Simulation summary

Formula; Space group; Case; Theory; Result
Mn3CrO8; P2/m, #10; -; r2SCAN+U; "density 4.79 g/cm³; energy above competing phases 66 meV/atom"
GaTeCl; Pnnm, #58; gap: own, wavelength: 589, thickness: 500; r2SCAN+rVV10 with independent particles and r2SCAN+rVV10's gap, at long wavelengths; "long-wave refractive index by independent particles 2.51; long-wave birefringence by independent particles 0.297"